When hexagonal Mg4Ca3 in P6_3/m is calculated with MACE-MPA-0 (machine-learned potential), the unit cell volume is 419.2 Å³ and the number of atoms in the cell is 14. We ran SevenNet-l3i5 (machine-learned potential) on tetragonal GePtO4 in I4_1md and found that its unit cell volume is 255.8 Å³ and its number of atoms in the cell is 24. When trigonal Ge3SnC4 in P3m1 is calculated with GFN1-xTB (tight binding), the unit cell volume is 125.4 Å³, the number of formula units Z is 1 and the volume per atom is 15.67 Å³. When orthorhombic NbTiCN in Pmma is calculated with PBEsol, the unit cell volume is 81.65 Å³, the number of atoms in the cell is 8 and the volume per atom is 10.21 Å³. We ran PET-OMat-S (machine-learned potential) on orthorhombic Al8Pt2Rh3Ir3 in Fmm2 and found that its unit cell volume (Z = 4) is 890.5 Å³. When cubic Sr4LiB3N6 in Im-3m is calculated with SevenNet-l3i5 (machine-learned potential), the unit cell volume (28 atoms) is 420.5 Å³. We ran EAM (force field) on Ag4CuAl5 in P-6m2 (remark: doubtful: it relaxed to a cell whose proportions differ from the given one's by over 8%) and found that its unit cell volume (Z = 1) is 163.5 Å³. When orthorhombic Rb2Sr2GeNb2O10 in Ccce is calculated with r2SCAN, the unit cell volume is 944.5 Å³ and the number of formula units Z is 4. When InAl3P2As2 in Amm2 is calculated with r2SCAN, the unit cell volume is 366.7 Å³, the number of atoms in the cell is 16 and the volume per atom is 22.92 Å³. We ran PET-MAD-S 1.6 (machine-learned potential) on rhombohedral Na2KP in R3m and found that its unit cell volume (hexagonal axes) is 369.1 Å³ and its number of atoms in the cell is 12. We ran PBEsol on ZnSnO3 in R-3c and found that its unit cell volume (hexagonal axes, 30 atoms) is 342.2 Å³. When O3-RhNaO2 is calculated with r²SCAN+rVV10, the unit cell volume (hexagonal axes, Z = 3) is 127.2 Å³. We ran MACE-MPA-0 (machine-learned potential) on cubic In5BeO8 in F-43m and found that its unit cell volume is 725.4 Å³, its number of formula units Z is 4 and its volume per atom is 12.95 Å³. When monoclinic ThPbK2Te4 in P2/m is calculated with r²SCAN+rVV10, the unit cell volume (Z = 1) is 300.4 Å³ and the volume per atom is 37.55 Å³. When WMoN in P2/m is calculated with PBEsol, the unit cell volume is 70.96 Å³ and the number of atoms in the cell is 6. We ran PBEsol on tetragonal Al2NP in P-4m2 and found that its unit cell volume is 58.98 Å³ and its number of atoms in the cell is 4. We ran r2SCAN on cubic Sm3LaN4 in Pm-3m and found that its unit cell volume is 134.6 Å³ and its number of formula units Z is 1. When cubic AlIn3As4 in P-43m is calculated with r2SCAN, the unit cell volume is 215.4 Å³ and the number of formula units Z is 1. We ran r²SCAN+D3(BJ) on rhombohedral As2S2Se in R-3m and found that its unit cell volume (hexagonal axes, 15 atoms) is 316.3 Å³ and its volume per atom is 21.09 Å³. We ran vdW-DF on rhombohedral Al3ScO6 in R3 and found that its unit cell volume (hexagonal axes) is 291.8 Å³ and its number of atoms in the cell is 30. We ran PET-OMat-S (machine-learned potential) on monoclinic PdNi3Ge4 in Pm and found that its unit cell volume is 115.3 Å³ and its number of atoms in the cell is 8. We ran PET-OMAD-S (machine-learned potential) on tetragonal AgRbC2 in P4_2/mmc and found that its unit cell volume (Z = 2) is 213.0 Å³. When MgTiIr2 in Fm-3m is calculated with r2SCAN, the unit cell volume is 233.0 Å³, the number of atoms in the cell is 16 and the volume per atom is 14.56 Å³. When tetragonal Al5Mg2 in I4/mmm is calculated with SevenNet-l3i5 (machine-learned potential), the unit cell volume (Z = 2) is 252.5 Å³ and the volume per atom is 18.04 Å³.